## Ca2RhSn2 (C2/m), 119Sn Mössbauer parameters
DFT (r2SCAN) results
mean isomer shift against CaSnO3 or SnO2: 1.90 mm/s

## LaYRu2Sn2 (Cm), 119Sn Mössbauer spectrum
DFT (r2SCAN) results
mean isomer shift against CaSnO3 or SnO2: 1.80 mm/s